Simulation summary

| formula | symmetry | case | functional | calculated band gap by G0W0 to which the spectrum is moved [eV] | measured |
|---|---|---|---|---|---|
| double perovskite strontium magnesium tungstate | I4/m, No. 87 | gap: G0W0, wavelength: 365, thickness: 500 | G0W0@r²SCAN | 5.07 | optical gap 3.6 eV (onset of absorption, approximate) |